Computed values

formula  symmetry  system  functional  result  measured
cubic barium stannate(210) surface  #221  terminated by half a layer of BaO over SnO<sub>2</sub>, from the bulk band edges  HSE  surface IP 5.92 eV  BaSnO3 (Pm-3m): surface ionisation energy 7.01 eV
Y<sub>2</sub>MnO<sub>4</sub>(AsO<sub>4</sub>)  #119  (110)-oriented surface, terminated by 2 O over YAs, from the bulk band edges  r2SCAN+U  surface IP 7.42 eV  -
CsVF<sub>4</sub>(10-1) surface  #13  terminated by half a layer of Cs<sub>2</sub>F<sub>2</sub> over 3 F, from the bulk band edges  r2SCAN+U  surface IP 4.21 eV  -
BaSn(PO4)2  C2/m  (100) surface, ending in O over O, from the bulk band edges  r²SCAN  surface IP 9.09 eV  -
cobalt hydroxide(100) surface  #12  terminated by OH over Co, from the bulk band edges  HSE  surface IP 4.64 eV  -
Ra<sub>2</sub>MgF<sub>6</sub>(100) surface  #139  4.1 Å film  GGA-PBEsol  surface IP 7.88 eV  -
MoTe<sub>3</sub>O<sub>9</sub>(0001) surface  #148  -  r2SCAN+rVV10  surface IP 6.58 eV  -
ordered Ga<sub>0.5</sub>Al<sub>0.5</sub>Sb(110) surface  #122  8.7 Å film  MS0  surface IP 4.92 eV  -
Zr2Ni2InSb  I-42d  (001) surface, ending in half a plane of Ni over Zr2InSb, from the bulk band edges  HSE  surface IP 4.43 eV  -
SrSeO3  Pnma  (100) surface, ending in O over Se, from the bulk band edges  r²SCAN  surface IP 5.89 eV  -
BaLaAgSe<sub>3</sub>(011) surface  #63  terminated by Ag over Se, from the bulk band edges  HSE  surface IP 5.89 eV  -
ZrSnSe<sub>4</sub>  -  atomically thin sheet  AM05  IP 5.97 eV  -